Calculated properties

With r²SCAN+rVV10, we obtain for Hf(0001) deposited on TiSi2(001) (C49 type) (remark: this method failed its lab check) a work of separation W_sep of 4.00 J m⁻², an adhesion energy Wad (capped at twice the metal's surface energy) of 4.00 J m⁻² and an angle of contact of 32 degrees. With r2SCAN meta-GGA, we obtain for GaTi4N3 (P63/mmc, #194) a root-mean-square displacement of Ga along one axis at 0 K of 0.043 Å, a root-mean-square displacement of Ti along one axis at 0 K of 0.037 Å and a root-mean-square displacement of N along one axis at 0 K of 0.048 Å. Calculations on Rh2CuAl3 (P4/mmm, #123) with r2SCAN meta-GGA yield a DOS near EF (about ±0.2 eV) of 0.220 states/eV per atom. With r²SCAN+U shifted to the HSE06 gap, we obtain for Ca3NiMnO6 (R-3c, #167) a direct absorption edge (α = 1 μm⁻¹) of 4.25 eV, a calculated onset energy in excess of the band gap Eg of 0.16 eV, a direct absorption edge (α = 10 μm⁻¹) of 4.55 eV, a direct-transition absorption coefficient α(589 nm) of 0.00 per μm and an ideal PCE at 0.5 μm absorber thickness (direct transitions only) of 0.0 %. With r²SCAN+D4, we obtain for ScSbS3 (P21/m, #11) a sliding energy barrier of 1.13 meV Å⁻². With r2SCAN meta-GGA, we obtain for Rb2TlGaF6 (Fm-3m, #225) an energy offset between the first and second valence bands of 1.99 eV. Calculations on TiTa2CN2 (P-3m1, #164) with PET-OMAD-S (machine-learned potential) yield an incompressibility of 293 GPa. Calculations on La2Zr2O7 (Cmc21, #36) with r²SCAN shifted to the HSE06 gap yield a long-wavelength limit of the optical refractive index n∞ of 2.02, an optical permittivity ε_opt of 4.10, a real part of the complex refractive index at 589 nm of 2.06, a double refraction at long wavelengths of 0.025, a birefringence Δn at 589 nm of 0.027 and an Abbe number Vd of 38.